Ga$_2$InAs$_3$ (No. 9), conduction electrons / r2SCAN with spin–orbit coupling (remark: The undoped crystal's own electrons and holes change the coefficient by 10 μV/K or more up to 10¹⁸ per cm³ at 900 K, and the second set's often at heavier doping and lower temperature too. Those values hang on the gap, and on giving electrons and holes the same relaxation time. r2SCAN usually makes a gap too narrow. HSE06 gives these bands a gap of 0.91 eV) / S (600 K, doping 1e+18 cm⁻³) -197 μV/K / S (600 K, doping 1e+19 cm⁻³) -75 μV/K
TaAg$_3$Te$_2$Se$_2$ (No. 35) / r2SCAN+rVV10 / √⟨u²⟩ per Cartesian component for Ag at 0 K 0.051 Å / √⟨u²⟩ per Cartesian component for Ta at 0 K 0.033 Å / √⟨u²⟩ per Cartesian component for Te at 0 K 0.043 Å / √⟨u²⟩ per Cartesian component for Se at 0 K 0.046 Å
AgLaSb$_2$(101) (No. 129) / r2SCAN+rVV10 / work function Φ 4.51 eV
Ti$_2$AsPSe$_8$ (No. 12), biaxially strained by -1.2% in the (001) plane / mBEEF / N(E) within ~0.4 eV of E$_F$ 0.329 states/eV per atom